DFT results

| Formula | Space group | Case | Theory | Result | measured |
|---|---|---|---|---|---|
| ordered AlP0.25As0.5Sb0.25 | Pmm2 | - | GGA-PBEsol | lowest optical phonon at the zone centre (negative if imaginary) 65.25 cm⁻¹; mean linear thermal expansion coefficient at 300 K 3.670 10⁻⁶/K; mean Grüneisen parameter at 300 K 0.498; heat capacity at constant pressure at 300 K 43.98 J/(mol K); entropy at 298.15 K 55.18 J/(mol K) | - |
| FrEuMnSe3 | Cmcm | - | r2SCAN+rVV10 | energy above hull 27 meV/atom; states at Fermi level 0.60 per eV per atom; unenhanced Sommerfeld coefficient 8.46 mJ/(mol K²); density 5.70 g/cm³; formation energy with spin-orbit coupling -1.524 eV/atom | - |
| Zr3AlN | Cmcm | - | r²SCAN | energy above hull 0.0 meV/atom; cohesive energy 6.19 eV/atom; states at Fermi level 0.51 per eV per atom; unenhanced Sommerfeld coefficient 6.00 mJ/(mol K²); density 5.97 g/cm³ | - |
| MgAg3In3 | R-3 | - | r²SCAN | energy above hull 26 meV/atom; cohesive energy 2.59 eV/atom; states at Fermi level 0.24 per eV per atom; unenhanced Sommerfeld coefficient 3.99 mJ/(mol K²); density 7.40 g/cm³ | - |
| Cs2Ba4CuZn4Ge4Si25 | I-4 | - | r2SCAN, harmonic, at constant volume | harmonic heat capacity at 298 K by r2SCAN 884 J/(mol K) | - |
| BaAg2GeAs | I4mm | - | r²SCAN | energy above hull 62 meV/atom; cohesive energy 3.41 eV/atom; states at Fermi level 0.24 per eV per atom; unenhanced Sommerfeld coefficient 2.85 mJ/(mol K²); density 7.15 g/cm³ | - |
| Ru5Al4Ge | P4/mmm | - | r²SCAN | energy above hull 21 meV/atom; cohesive energy 5.60 eV/atom; states at Fermi level 0.68 per eV per atom; unenhanced Sommerfeld coefficient 16.0 mJ/(mol K²); density 8.57 g/cm³ | - |
| BaAl2Si2 | I4/mmm | - | r²SCAN | energy above hull 130 meV/atom; cohesive energy 3.95 eV/atom; states at Fermi level 0.29 per eV per atom; unenhanced Sommerfeld coefficient 3.45 mJ/(mol K²); density 3.68 g/cm³ | - |
| RhPt2Zn | I4/mmm | - | PBEsol+DMFT | electronic heat capacity coefficient γ 17.552 mJ/(mol K²) | - |
| ferric arsenate (FeAsO4) | P-1 | - | r2SCAN+U | isochoric heat capacity (50 K) 16.8 J/(mol K); isochoric heat capacity (100 K) 45.0 J/(mol K); isochoric heat capacity (200 K) 84.6 J/(mol K); isochoric heat capacity (298 K) 107.4 J/(mol K); isochoric heat capacity (600 K) 135.0 J/(mol K); isochoric heat capacity (1000 K) 144.0 J/(mol K) | FeAsO4 (phase not stated): heat capacity 117.05 J/(mol K) (298 K) |
| SrSn2O5 | Pbam | - | PET-MAD, harmonic, on a structure that the potential relaxed and DFT didn't | ratio of the lowest phonon gap's upper edge to its lower (1 if there is no gap) by a learned potential 1; zero-point energy by a learned potential 63.7 meV per atom; vibrational entropy at 298 K by a learned potential 164.0 J/(mol K) | - |
| TiWAl10 | P312 | (0001) in-plane biaxial strain of +0.5% | PBEsol+DMFT | electronic heat capacity coefficient γ 16.76 mJ/(mol K²) | - |
| ScVAs | Pnma | - | r²SCAN | energy above hull 75 meV/atom; cohesive energy 4.84 eV/atom; states at Fermi level 0.52 per eV per atom; unenhanced Sommerfeld coefficient 3.69 mJ/(mol K²); density 5.70 g/cm³ | - |
| TiCoRuAl | F-43m | - | r²SCAN | isochoric heat capacity (50 K) 8.4 J/(mol K); isochoric heat capacity (100 K) 39.2 J/(mol K); isochoric heat capacity (200 K) 75.2 J/(mol K); isochoric heat capacity (298 K) 87.6 J/(mol K); isochoric heat capacity (600 K) 96.4 J/(mol K); isochoric heat capacity (1000 K) 98.4 J/(mol K) | - |
| Ca2GaSi3 | Imm2 | - | r2SCAN, harmonic, at constant volume | harmonic heat capacity at 298 K by r2SCAN 135.6 J/(mol K) | - |
| HfPt9Al2 | P4/mmm | - | r²SCAN | energy above hull 3 meV/atom; cohesive energy 6.26 eV/atom; states at Fermi level 0.53 per eV per atom; unenhanced Sommerfeld coefficient 15.1 mJ/(mol K²); density 18.13 g/cm³; formation energy with spin-orbit coupling -0.848 eV/atom | - |